Calculated properties

At the r2SCAN meta-GGA level, Cu2SrO3 in No. 65 shows a mean-field transition temperature T_MF of 476 K, an asymptotic Curie temperature of -304 K, an energy width of the spin-wave spectrum of 424 meV and a speed of the fastest magnons of 220 km s⁻¹. According to r2SCAN meta-GGA, ZnCo2ZrY in No. 44 has a mean-field transition temperature T_MF of 368 K, an asymptotic Curie temperature of 270 K and an energy width of the spin-wave spectrum of 357 meV.